{"compound": "K4AuBr3", "space_group": "Cmmm", "method": "r²SCAN+rVV10", "density-of-states mass of conduction electrons [m_0]": 0.87, "effective density of states at the conduction band edge at 300 K [cm^-3]": 2e+19, "gap to the next-higher conduction band [eV]": 1.03, "m_h [m_0]": 2.6, "m*_DOS,h [m_0]": 4.1, "N_v at 300 K [cm^-3]": 2.1e+20}
{"compound": "LiSrNb2O6F", "space_group": "I-4m2", "method": "r2SCAN", "density-of-states mass of conduction electrons [m_0]": 1.6, "effective density of states at the conduction band edge at 300 K [cm^-3]": 5.3e+19, "gap to the next-higher conduction band [eV]": 0.02, "m_h [m_0]": 1.5, "m*_DOS,h [m_0]": 2.9, "N_v at 300 K [cm^-3]": 1.2e+20}
{"compound": "C6H18Cl2N2O4", "space_group": "P1", "method": "r²SCAN+rVV10", "density-of-states mass of conduction electrons [m_0]": 10, "effective density of states at the conduction band edge at 300 K [cm^-3]": 7.9e+20, "gap to the next-higher conduction band [eV]": 1.01, "m_h [m_0]": 4.4, "m*_DOS,h [m_0]": 8.1, "N_v at 300 K [cm^-3]": 5.8e+20}
{"compound": "Fr2NaTiF6", "space_group": "C2/m", "method": "r²SCAN+U", "density-of-states mass of conduction electrons [m_0]": 14, "effective density of states at the conduction band edge at 300 K [cm^-3]": 1.4e+21, "CB1–CB2 separation within the CBM spin channel [eV]": 0.00, "E_CBM(opposite spin) − E_CBM [eV]": 0.66, "m*_DOS,h [m_0]": 16, "N_v at 300 K [cm^-3]": 1.6e+21}
{"compound": "Y3RuO7", "space_group": "Amm2", "method": "r2SCAN", "density-of-states mass of conduction electrons [m_0]": 1.1, "effective density of states at the conduction band edge at 300 K [cm^-3]": 2.9e+19, "CB1–CB2 separation within the CBM spin channel [eV]": 0.50, "m_h [m_0]": 4.9, "m*_DOS,h [m_0]": 9.8, "N_v at 300 K [cm^-3]": 7.7e+20}
{"compound": "rodolicoite (FePO4)", "method": "r²SCAN+U", "density-of-states mass of conduction electrons [m_0]": 17, "effective density of states at the conduction band edge at 300 K [cm^-3]": 1.7e+21, "CB1–CB2 separation within the CBM spin channel [eV]": 0.00, "m_h [m_0]": 5.3, "m*_DOS,h [m_0]": 6.8, "N_v at 300 K [cm^-3]": 4.5e+20}
{"compound": "BaCa2Bi2", "space_group": "P-3m1", "method": "r²SCAN+rVV10", "density-of-states mass of conduction electrons [m_0]": 1.4, "effective density of states at the conduction band edge at 300 K [cm^-3]": 4e+19, "gap to the next-higher conduction band [eV]": 0.99, "m_h [m_0]": 0.75, "m*_DOS,h [m_0]": 1.2, "N_v at 300 K [cm^-3]": 3.2e+19}
{"compound": "K2NaV3F12", "space_group": "R-3", "method": "r²SCAN+U", "density-of-states mass of conduction electrons [m_0]": 15, "effective density of states at the conduction band edge at 300 K [cm^-3]": 1.5e+21, "CB1–CB2 separation within the CBM spin channel [eV]": 0.01, "E_CBM(opposite spin) − E_CBM [eV]": 1.22, "m*_DOS,h [m_0]": 26, "N_v at 300 K [cm^-3]": 3.2e+21}
{"compound": "KLiReBr6", "space_group": "P-31c", "method": "r²SCAN+rVV10", "density-of-states mass of conduction electrons [m_0]": 9.4, "effective density of states at the conduction band edge at 300 K [cm^-3]": 7.2e+20, "CB1–CB2 separation within the CBM spin channel [eV]": 0.00, "m_h [m_0]": 8.3, "m*_DOS,h [m_0]": 7.3, "N_v at 300 K [cm^-3]": 4.9e+20}
{"compound": "RbFe(SeO4)2", "space_group": "P321", "method": "r²SCAN+U", "density-of-states mass of conduction electrons [m_0]": 22, "effective density of states at the conduction band edge at 300 K [cm^-3]": 2.7e+21, "CB1–CB2 separation within the CBM spin channel [eV]": 0.00, "E_CBM(opposite spin) − E_CBM [eV]": 1.69, "m_h [m_0]": 4.3, "m*_DOS,h [m_0]": 4.6}
{"compound": "K2InPu3O12", "space_group": "C2", "method": "r2SCAN", "density-of-states mass of conduction electrons [m_0]": 3.0, "effective density of states at the conduction band edge at 300 K [cm^-3]": 1.3e+20, "CB1–CB2 separation within the CBM spin channel [eV]": 0.00, "E_CBM(opposite spin) − E_CBM [eV]": 0.48, "m_h [m_0]": 11, "m*_DOS,h [m_0]": 7.9}
{"compound": "CsPO2F2", "space_group": "Pnma", "method": "r2SCAN", "density-of-states mass of conduction electrons [m_0]": 0.52, "effective density of states at the conduction band edge at 300 K [cm^-3]": 9.5e+18, "gap to the next-higher conduction band [eV]": 1.33, "m_h [m_0]": 29, "m*_DOS,h [m_0]": 21, "N_v at 300 K [cm^-3]": 2.5e+21}
{"compound": "FrSbO3", "space_group": "R-3", "method": "r²SCAN+rVV10", "density-of-states mass of conduction electrons [m_0]": 0.36, "effective density of states at the conduction band edge at 300 K [cm^-3]": 5.4e+18, "gap to the next-higher conduction band [eV]": 2.04, "m_h [m_0]": 6.2, "m*_DOS,h [m_0]": 19, "N_v at 300 K [cm^-3]": 2.1e+21}
{"compound": "CaYCuSe3", "space_group": "Cmcm", "method": "r2SCAN", "density-of-states mass of conduction electrons [m_0]": 0.93, "effective density of states at the conduction band edge at 300 K [cm^-3]": 2.2e+19, "gap to the next-higher conduction band [eV]": 0.23, "m_h [m_0]": 0.93, "m*_DOS,h [m_0]": 1.2, "N_v at 300 K [cm^-3]": 3.1e+19}
{"compound": "stannite Cu2HgSnTe4", "method": "HSE06 + spin-orbit coupling", "density-of-states mass of conduction electrons [m_0]": 0.27, "effective density of states at the conduction band edge at 300 K [cm^-3]": 3.5e+18, "m_h [m_0]": 0.38, "m*_DOS,h [m_0]": 0.28, "N_v at 300 K [cm^-3]": 3.6e+18}
{"compound": "C15H12BrNO", "space_group": "P21", "method": "r²SCAN+rVV10", "density-of-states mass of conduction electrons [m_0]": 14, "effective density of states at the conduction band edge at 300 K [cm^-3]": 1.3e+21, "gap to the next-higher conduction band [eV]": 0.00, "m_h [m_0]": 3.2, "m*_DOS,h [m_0]": 4.7, "N_v at 300 K [cm^-3]": 2.6e+20}
{"compound": "CsRb2KAu4", "space_group": "R-3m", "method": "r2SCAN", "density-of-states mass of conduction electrons [m_0]": 0.68, "effective density of states at the conduction band edge at 300 K [cm^-3]": 1.4e+19, "gap to the next-higher conduction band [eV]": 1.90, "m_h [m_0]": 0.20, "m*_DOS,h [m_0]": 0.19, "N_v at 300 K [cm^-3]": 2.1e+18}
{"compound": "MgMn2(PO4)2", "space_group": "C2", "method": "r²SCAN+U", "density-of-states mass of conduction electrons [m_0]": 0.32, "effective density of states at the conduction band edge at 300 K [cm^-3]": 4.6e+18, "CB1–CB2 separation within the CBM spin channel [eV]": 1.13, "E_CBM(opposite spin) − E_CBM [eV]": 0.22, "m_h [m_0]": 2.2, "m*_DOS,h [m_0]": 3.1}
{"compound": "K5CmMo4O16", "space_group": "P2/m", "method": "r2SCAN", "density-of-states mass of conduction electrons [m_0]": 4.7, "effective density of states at the conduction band edge at 300 K [cm^-3]": 2.5e+20, "CB1–CB2 separation within the CBM spin channel [eV]": 0.02, "E_CBM(opposite spin) − E_CBM [eV]": 0.08, "m_h [m_0]": 26, "m*_DOS,h [m_0]": 8.7}
{"compound": "ordered Hg0.5Cd0.5F3", "space_group": "R-3", "method": "r2SCAN", "density-of-states mass of conduction electrons [m_0]": 17, "effective density of states at the conduction band edge at 300 K [cm^-3]": 1.7e+21, "CB1–CB2 separation within the CBM spin channel [eV]": 0.03, "m_h [m_0]": 5.9, "m*_DOS,h [m_0]": 15, "N_v at 300 K [cm^-3]": 1.5e+21}
{"compound": "C14H16O3", "space_group": "P21/m", "method": "r²SCAN+rVV10", "density-of-states mass of conduction electrons [m_0]": 7.7, "effective density of states at the conduction band edge at 300 K [cm^-3]": 5.4e+20, "gap to the next-higher conduction band [eV]": 0.09, "m_h [m_0]": 9.5, "m*_DOS,h [m_0]": 7.3, "N_v at 300 K [cm^-3]": 5e+20}
{"compound": "Cs3Lu2Cl9", "space_group": "R-3c", "method": "r²SCAN+rVV10", "density-of-states mass of conduction electrons [m_0]": 3.3, "effective density of states at the conduction band edge at 300 K [cm^-3]": 1.5e+20, "gap to the next-higher conduction band [eV]": 0.07, "m_h [m_0]": 4.5, "m*_DOS,h [m_0]": 3.5, "N_v at 300 K [cm^-3]": 1.6e+20}
{"compound": "FeGa2SnO6", "space_group": "P1", "method": "r²SCAN+U", "density-of-states mass of conduction electrons [m_0]": 0.16, "effective density of states at the conduction band edge at 300 K [cm^-3]": 1.6e+18, "CB1–CB2 separation within the CBM spin channel [eV]": 3.64, "E_CBM(opposite spin) − E_CBM [eV]": 0.13, "m_h [m_0]": 27, "m*_DOS,h [m_0]": 18}
{"compound": "LaScIrO6", "space_group": "P-31c", "method": "r2SCAN", "density-of-states mass of conduction electrons [m_0]": 11, "effective density of states at the conduction band edge at 300 K [cm^-3]": 9.5e+20, "CB1–CB2 separation within the CBM spin channel [eV]": 0.00, "m_h [m_0]": 3.3, "m*_DOS,h [m_0]": 3.4, "N_v at 300 K [cm^-3]": 1.5e+20}
{"compound": "KOs(PO4)2", "space_group": "R-3", "method": "r2SCAN", "density-of-states mass of conduction electrons [m_0]": 9.3, "effective density of states at the conduction band edge at 300 K [cm^-3]": 7.1e+20, "CB1–CB2 separation within the CBM spin channel [eV]": 0.09, "m_h [m_0]": 6.3, "m*_DOS,h [m_0]": 7.1, "N_v at 300 K [cm^-3]": 4.8e+20}
{"compound": "C6H6ClN3", "space_group": "P21/c", "method": "r²SCAN+rVV10", "density-of-states mass of conduction electrons [m_0]": 4.4, "effective density of states at the conduction band edge at 300 K [cm^-3]": 2.3e+20, "gap to the next-higher conduction band [eV]": 0.00, "m_h [m_0]": 3.1, "m*_DOS,h [m_0]": 4.8, "N_v at 300 K [cm^-3]": 2.7e+20}
{"compound": "Ca3Cu2O4F2", "space_group": "I4/mmm", "method": "r2SCAN", "density-of-states mass of conduction electrons [m_0]": 3.6, "effective density of states at the conduction band edge at 300 K [cm^-3]": 1.7e+20, "CB1–CB2 separation within the CBM spin channel [eV]": 0.00, "m_h [m_0]": 0.50, "m*_DOS,h [m_0]": 3.5, "N_v at 300 K [cm^-3]": 1.6e+20}
{"compound": "Han purple (BaCuSi2O6)", "space_group": "I4/mmm", "method": "r2SCAN", "density-of-states mass of conduction electrons [m_0]": 17, "effective density of states at the conduction band edge at 300 K [cm^-3]": 1.8e+21, "CB1–CB2 separation within the CBM spin channel [eV]": 1.94, "m_h [m_0]": 19, "m*_DOS,h [m_0]": 21, "N_v at 300 K [cm^-3]": 2.4e+21}
{"compound": "C28H24HgN2O2S2", "space_group": "P-1", "method": "r²SCAN+rVV10", "density-of-states mass of conduction electrons [m_0]": 9.5, "effective density of states at the conduction band edge at 300 K [cm^-3]": 7.4e+20, "gap to the next-higher conduction band [eV]": 0.30, "m_h [m_0]": 11, "m*_DOS,h [m_0]": 9.5, "N_v at 300 K [cm^-3]": 7.4e+20}
{"compound": "Zn2V3O8", "space_group": "C2/m", "method": "r²SCAN+U", "density-of-states mass of conduction electrons [m_0]": 12, "effective density of states at the conduction band edge at 300 K [cm^-3]": 9.9e+20, "CB1–CB2 separation within the CBM spin channel [eV]": 0.24, "m_h [m_0]": 8.0, "m*_DOS,h [m_0]": 10, "N_v at 300 K [cm^-3]": 8.5e+20}
{"compound": "Rb2ReI2Br4", "space_group": "I4/m", "method": "r²SCAN+rVV10", "density-of-states mass of conduction electrons [m_0]": 5.8, "effective density of states at the conduction band edge at 300 K [cm^-3]": 3.5e+20, "CB1–CB2 separation within the CBM spin channel [eV]": 0.00, "m_h [m_0]": 2.2, "m*_DOS,h [m_0]": 2.8, "N_v at 300 K [cm^-3]": 1.2e+20}
{"compound": "RuP3O9", "space_group": "C2/c", "method": "r2SCAN", "density-of-states mass of conduction electrons [m_0]": 19, "effective density of states at the conduction band edge at 300 K [cm^-3]": 2e+21, "CB1–CB2 separation within the CBM spin channel [eV]": 0.00, "m_h [m_0]": 15, "m*_DOS,h [m_0]": 8.4, "N_v at 300 K [cm^-3]": 6.2e+20}